DFT results

crystal & functional & remark & Cahill-Pohl minimum thermal conductivity at 300 K [W/(m K)] & Cahill-Pohl minimum thermal conductivity at high temperature [W/(m K)] & compressional wave velocity [km s⁻¹] & vT [km s⁻¹] \\
\hline
glassy germanium-antimony-tellurium-sulfur (24 at.% Ge, 8 at.% Sb, 18 at.% Te and 50 at.% S) & r2SCAN+rVV10 & a learned potential made the glass; its conductivities tend to be high & 0.31 & 0.32 & 2.56 & 1.41 \\
glassy Si23.6La10.2Al6.9O32.7N26.7 & r2SCAN+rVV10 & a learned potential made the glass & 1.1 & 1.3 & 6.21 & 3.40 \\
glassy (Hf0.75Si0.25)O2 & r2SCAN+rVV10 & a learned potential made the glass & 0.92 & 1.0 & 4.87 & 2.58 \\
glassy La-Si-Ta-O (cation ratio La:Si:Ta = 53:30:17) & r2SCAN+rVV10 & a learned potential made the glass & 0.80 & 0.87 & 4.66 & 2.38 \\
amorphous Zn52Al25Ge15In8 oxide & r2SCAN+rVV10 & a learned potential made the glass & 1.0 & 1.1 & 5.40 & 2.75 \\
glassy Sn-Mg-Si-O (cation ratio Sn:Mg:Si = 59:21:20) & r2SCAN+rVV10 & a learned potential made the glass & 1.0 & 1.2 & 5.47 & 2.87 \\
glassy Ta-Sc-Hf-Si-O (cation ratio Ta:Sc:Hf:Si = 52:26:17:5) & r2SCAN+rVV10 & a learned potential made the glass & 0.88 & 0.97 & 4.63 & 2.44 \\
amorphous Ge27Ag20Ga19Se34 & r2SCAN+rVV10 & a learned potential made the glass; its conductivities tend to be high & 0.46 & 0.47 & 3.34 & 1.75 \\
glassy Hf32.5Lu4.9O43.2N19.4 & r2SCAN+rVV10 & a learned potential made the glass & 0.88 & 0.98 & 4.72 & 2.46 \\
glassy arsenic-antimony-tellurium (34 at.% As, 8 at.% Sb and 58 at.% Te) & r2SCAN+rVV10 & a learned potential made the glass; its conductivities tend to be high & 0.25 & 0.26 & 2.27 & 1.21 \\
glassy indium-arsenic-selenium (16 at.% In, 7 at.% As and 77 at.% Se) & r2SCAN+rVV10 & a learned potential made the glass; its conductivities tend to be high & 0.29 & 0.29 & 2.38 & 1.29 \\
glassy Y-doped ZrO2 (16 cation % Y) & r2SCAN+rVV10 & a learned potential made the glass & 1.1 & 1.2 & 5.92 & 3.11 \\
glassy Si39.3Mg3O10.4N47.4 & r2SCAN+rVV10 & a learned potential made the glass & 1.5 & 2.2 & 9.38 & 5.45 \\
glassy Si36.1O47.3N16.6 & r2SCAN+rVV10 & a learned potential made the glass; the cells have voids & 1.2 & 1.5 & 7.18 & 4.24 \\
glassy Zr-Al-O (cation ratio Zr:Al = 61:39) & r2SCAN+rVV10 & a learned potential made the glass & 1.2 & 1.4 & 6.47 & 3.47 \\
glassy Si38Al2.9O16.5N42.6 & r2SCAN+rVV10 & a learned potential made the glass & 1.5 & 2.2 & 9.32 & 5.38 \\